DFT (LDA) run on rhombohedral potassium rhenium bromide (KReBr6) (space group R-3, #148) (remark: another spin order may be lower) finished: total spin moment per formula unit = 1.98 μB
DFT-HSE06 run on trigonal strontium cobalt gallium oxide (SrCoGaO6) (space group P-31c, #163) (remark: another spin order may be lower) finished: total spin moment per formula unit = 4.00 μB